Formula, Space group, Theory, Remark, Result
Zn3MgS4, Pmc2_1, r²SCAN, -, unit cell volume 338.2 Å³; number of formula units Z 2
silver chromium disulfide, P6_3mc, r²SCAN, -, unit cell volume 147.0 Å³; number of atoms in the cell 8
MnCdSe2, Pm, r²SCAN, -, unit cell volume 108.0 Å³; number of atoms in the cell 4
ScAgSe2, P-3m1, r²SCAN, -, unit cell volume (Z = 1) 87.12 Å³
Rb2TeBr3Cl3, Cm, GGA-PBEsol, -, cell volume (18 atoms) 580.7 Å³; volume per atom 32.26 Å³
ScIn3Ga2P6, Cm, PET-OMAD-S+D3(BJ) (machine-learned potential), -, cell volume V 550.5 Å³; number of atoms in the cell 24
Ga2MnMg6, P-62m, r²SCAN, not the ground state, conventional cell volume (Z = 1) 177.5 Å³
Al2LuYO6, P-3m1, GGA-PBE, -, conventional cell volume (Z = 1) 116.2 Å³
Cr4CoNiB4, Pmmm, r²SCAN, -, cell volume V 86.42 Å³; number of formula units Z 1
Sn4Ni2CoAu, P2/m, GGA-PBEsol, -, conventional cell volume (8 atoms) 143.3 Å³; volume per atom 17.92 Å³
PtY3Si3, C2/m, r²SCAN, -, unit cell volume (Z = 4) 572.9 Å³; volume per atom 20.46 Å³
ordered Ca0.5Sr0.5GeO3, P4/mmm, PBE+D3(BJ), -, unit-cell volume (10 atoms) 111.4 Å³
La4SbAsTe2, P2/m, r2SCAN+rVV10, -, unit cell volume (Z = 1) 263.7 Å³
PdAg6, R-3, HSE, -, "unit cell volume (hexagonal axes, 21 atoms) 362.3 Å³; volume per atom 17.25 Å³"
Hf3KTe6, P-31m, r2SCAN+rVV10, -, unit cell volume 358.9 Å³; number of formula units Z 1
Si2GeO6, C2, r²SCAN, -, cell volume V 232.4 Å³; number of formula units Z 2; volume per atom 12.91 Å³
NbW7, P-4m2, PET-MAD-S 1.6 (machine-learned potential), -, cell volume V (8 atoms) 131.4 Å³; volume per atom 16.42 Å³
strontium boride, Pm-3m, AM05, -, volume of the conventional unit cell 72.73 Å³; number of formula units Z 1
(NO2)8TaSb7F48, Immm, optB86b-vdW, -, conventional cell volume (Z = 2) 2205 Å³
In2ZnPdIr2Hf3, Amm2, r²SCAN, -, cell volume (18 atoms) 323.0 Å³; volume per atom 17.94 Å³
Al2LaBaO6, P4/mmm, PET-OMat-S (machine-learned potential), -, unit cell volume 117.1 Å³; number of atoms in the cell 10
KBaI3, P4/mbm, GGA-PBE, -, unit-cell volume 555.6 Å³; number of atoms in the cell 10; volume per atom 55.56 Å³
Sn4Ni3PbO12, Im-3, PBE+U, -, volume of the conventional unit cell 480.4 Å³; number of formula units Z 2; volume per atom 12.01 Å³
Ni4Co3RuGe4, P3m1, GGA-PBEsol, -, cell volume V (Z = 1) 139.8 Å³
IrSCl, Pmmn, r2SCAN+rVV10, -, cell volume 118.5 Å³; number of atoms in the cell 6
VGaSe4, Pnc2, r²SCAN, -, cell volume V (Z = 2) 251.5 Å³
zinc-blende Si0.5Ge0.5, -, r²SCAN, -, cell volume 170.5 Å³; number of atoms in the cell 8
Pt5AgY2P2, I4mm, r²SCAN, -, unit cell volume (Z = 2) 351.6 Å³
InAuLa, Pnma, r²SCAN, -, conventional cell volume (12 atoms) 307.6 Å³; volume per atom 25.63 Å³
Ag2CdGe, Fm-3m, SevenNet-l3i5 (machine-learned potential), -, unit cell volume (Z = 4) 311.9 Å³
antifluorite dipotassium selenide, Fm-3m, SCAN, -, cell volume 447.1 Å³; number of formula units Z 4
CoNb2, I4/mcm, GGA-PBEsol, -, unit-cell volume (12 atoms) 180.8 Å³; volume per atom 15.07 Å³